{"compound": "Ba4ClF7", "space_group": "Pm, no. 6", "method": "PBEsol", "static dielectric constant": 12.0}
{"compound": "ordered Hg0.6Zn0.4Te", "space_group": "Cm, no. 8", "method": "AM05", "remark": "doubtful: the gap is so narrow that the bands may be inverted", "hole mass (harmonic mean over directions) [m_e]": 0.067}
{"compound": "AgIr(SO4)2", "space_group": "C2/m, no. 12", "system": "point defect N(O), 8j position, fractional coordinates 0.02, 0.26, 0.29, at the defect's most favourable allowed chemical potentials", "method": "r²SCAN with HSE06 band edges", "formation energy with Fermi level in mid gap [eV]": 2.63}
{"compound": "TiFeN", "space_group": "P4/nmm", "method": "rMS-RPBEl", "calculated band gap [eV]": 0.00}
{"compound": "Y3Ga3Si", "space_group": "Imm2", "method": "r2SCAN", "net magnetic moment [μB per atom]": 0.10}
{"compound": "NaAuF6", "space_group": "R-3m, no. 166", "system": "pressurized to 1.5 GPa", "method": "AM05", "lowest optical phonon at the zone centre (negative if imaginary) [cm⁻¹]": -78.58}
{"compound": "Mg2Ir5SiB2", "space_group": "P4/mbm", "method": "r2SCAN", "formation energy [eV per atom]": -0.65}
{"compound": "Ca3Al2As4", "space_group": "C2/c, no. 15", "system": "point defect Al(As), 8f site at (0.11, 0.33, 0.48), most favorable growth conditions for the defect", "method": "r²SCAN with HSE06 band edges", "formation energy with Fermi level at valence band top (charge +2) [eV]": 2.02, "formation energy with Fermi level at valence band top (charge +1) [eV]": 2.06, "formation energy with Fermi level at valence band top (charge 0) [eV]": 2.53, "formation energy with Fermi level at valence band top (charge -1) [eV]": 2.99, "formation energy with Fermi level at valence band top (charge -2) [eV]": 4.16}
{"compound": "Li2SrCeCl8", "space_group": "P2/m, no. 10", "method": "r²SCAN+rVV10", "formation energy [eV per atom]": -2.33}
{"compound": "LaTaAs2", "space_group": "R-3m, no. 166", "method": "HSE06", "lowest optical phonon at the zone centre (negative if imaginary) [cm⁻¹]": 92.35}
{"compound": "TlIn2TiBr6", "space_group": "P-1", "method": "r²SCAN+U+rVV10", "electron mass (at 9° from a) [m_e]": 1.9, "electron mass (at 19° from [1−1−1]) [m_e]": 5.2, "electron mass (at 19° from the normal to the ac plane) [m_e]": 8.7}
{"compound": "Ni9CuSi2", "space_group": "P4/mmm, no. 123", "system": "neutral point defect V(Ni) (site 2 of 4), 48-atom simulation cell", "method": "PBEsol", "density of states within about 0.4 eV of the Fermi level [states/eV per atom]": 1.093, "spin polarisation near the Fermi level [%]": -19.29, "net spin moment of the cell [μB]": 6.969, "largest spin moment on one atom [μB]": 0.359}
{"compound": "Ag6ZnSb", "space_group": "P4/mmm", "method": "r2SCAN", "quadrupole coupling size (Sb) [MHz]": 118, "highest NQR line (Sb) [MHz]": 35.3}
{"compound": "P4O7S", "space_group": "P-1, no. 2", "method": "r²SCAN+rVV10", "bulk modulus [GPa]": 12}
{"compound": "NpNiSi3", "space_group": "I4mm", "method": "r2SCAN", "sizes of spin moments (with spin-orbit coupling, Np) [μB]": 3.39, "net spin moment (with spin-orbit coupling) [μB per formula unit]": 3.68}
{"compound": "BaS3O9", "space_group": "C2, no. 5", "method": "G0W0@r²SCAN", "least direct gap by G0W0 from r2SCAN [eV]": 7.12, "excess of the least direct gap over the band gap by G0W0 from r2SCAN [eV]": 0.04}
{"compound": "AlB2-type zirconium diboride", "space_group": "P6/mmm, no. 191", "system": "+0.5% equibiaxial strain in (10-10)", "method": "r2SCAN", "remark": "without LO-TO splitting", "highest zone-center phonon frequency [cm⁻¹]": 775}
{"compound": "Ce3Ru2In3", "space_group": "C2/m", "method": "r2SCAN", "mean Bader basin volume (Ce) [Å³]": 23.0, "mean Bader basin volume (Ru) [Å³]": 22.0, "mean Bader basin volume (In) [Å³]": 28.1}
{"compound": "YMnAl3", "space_group": "Pnma, no. 62", "method": "r2SCAN", "magnetisation [T]": 0.37, "spin polarisation at Fermi level [%]": -5}
{"compound": "Cu(001)/Ti2N(110) (anti-rutile structure)", "method": "r²SCAN+rVV10", "work of separation [J/m²]": 3.25, "work of adhesion (at most twice the metal's surface energy) [J/m²]": 3.25, "contact angle [degrees]": 52.5, "spacing [Å]": 1.09}
{"compound": "Cs2WSe4", "space_group": "Pnma", "method": "r²SCAN and r²SCAN+rVV10", "electronic permittivity": 4.40, "ionic permittivity": 2.39, "refractive index": 2.10, "birefringence": 0.057, "reflectance below the gap": 0.125, "electronic polarisability [Å³ per formula unit]": 32.0}
{"compound": "ordered Mg0.5Zn0.5O", "space_group": "P3m1, no. 156", "method": "r2SCAN", "density [g/cm³]": 4.28, "energy above competing phases [meV/atom]": 53, "cohesive energy [eV/atom]": 4.47}
{"compound": "A-site-ordered perovskite BiCu3Cr4O12", "method": "r²SCAN+U", "shear modulus [GPa]": 118, "Young's modulus [GPa]": 301, "Poisson ratio": 0.28, "density [g/cm³]": 6.81, "hydrostatic bulk modulus [GPa]": 225, "universal anisotropy index": 0.05}
{"compound": "Ti2InN(0001) (P63/mmc) on TeO2(100) (P41212)", "method": "r²SCAN+rVV10", "shortest distance across [Å]": 1.92, "interface dipole [eV]": 0.74}